Computed values

compound  space group  method  remark  result
TiN  P-62m  MACE-MPA-0 (machine-learned potential)  -  conventional cell volume 62.93 Å³; number of formula units Z 3; volume per atom 10.49 Å³
L21 Ru₂TaGa  -  r2SCAN meta-GGA  -  conventional cell volume 232.6 Å³; number of atoms in the cell 16; volume per atom 14.54 Å³
HfTiRuPtSb₂  Cc  HSE06 hybrid DFT  -  conventional cell volume 478.8 Å³; number of formula units Z 4
CuInO₂ (copper indium oxide)  P3m1  DFT (PBEsol)  -  conventional cell volume (Z = 1) 55.02 Å³
TiNbGeSi₃  C2  DFT (PBEsol)  -  conventional cell volume (12 atoms) 174.1 Å³; volume per atom 14.51 Å³
BaZnGeSe₄  Ama2  r2SCAN meta-GGA  -  conventional cell volume 822.1 Å³; number of atoms in the cell 28
FeHfO3  Cmcm  r2SCAN+U  -  conventional cell volume 208.4 Å³; number of formula units Z 4
NbPt2  Immm  HSE06 hybrid DFT  -  conventional cell volume (Z = 2) 93.80 Å³
Al4SbAs3  P-43m  TPSS  -  conventional cell volume (8 atoms) 198.6 Å³
In₂BNSb₂  Cm  DFT (PBEsol)  -  conventional cell volume 259.0 Å³; number of atoms in the cell 12; volume per atom 21.58 Å³
BeCdSeS  Pmm2  DFT (PBEsol)  -  conventional cell volume (4 atoms) 81.58 Å³
CaCu2SiS2Se2  Fmm2  DFT (PBEsol)  doubtful: it relaxed to a cell whose proportions differ from the given one's by over 8%  conventional cell volume (Z = 4) 659.5 Å³
Sr2HfSnO6  P4/mmm  DFT (PBE)  -  conventional cell volume 140.8 Å³; number of atoms in the cell 10; volume per atom 14.08 Å³
Ba₂SrO₃  Cmcm  DFT-LDA  -  conventional cell volume (Z = 4) 439.4 Å³
V5MoGe2  Amm2  r2SCAN meta-GGA  -  conventional cell volume (Z = 2) 221.8 Å³
CaAg₇Cd₄Ge₄S₁₆  P1  r2SCAN meta-GGA  -  conventional cell volume (32 atoms) 754.9 Å³